Formula	Symmetry	Method	Remark	Total magnetic moment [μB per formula unit]
monoclinic Al3CrO6	No. 8	r2SCAN+U	-	0.00
rhombohedral Tb2PS	No. 166	r2SCAN	4f moments left out	0.00
RbHTeO3	P-1	r2SCAN	-	0.00
FeTi2O5	Cc	r2SCAN+U	-	0.00
monoclinic NaAgPuS3	No. 11	r2SCAN	-	4.00
hexagonal FeNiGe	-	PBEsol	not the ground state	2.08
orthorhombic Mn3Cu2Cd3	No. 71	PBEsol	another spin order may be lower	10.85
hexagonal Zr2Nb2Mn3Fe3Si2	No. 187	r2SCAN	the magnetic order is undecided	3.79
EuCa9Zn5As10	Cm	PBE+U	another spin order may be lower	7.0
orthorhombic Co2Ge	No. 62	PBE	-	0.89
MgHg2MnTe4	P-4m2	TPSS	not the ground state	5.00
K2Cd3Pb	P63/mmc	PBE	-	0.00
tetragonal Cs5AgSn4	No. 119	PBE	-	0.00
monoclinic CoAgCu	No. 12	r2SCAN+rVV10	another spin order may be lower	1.84
Ta2Pd	Fmmm	r2SCAN	-	0.00
EuPaI6	C2/c	r2SCAN+rVV10	-	8.0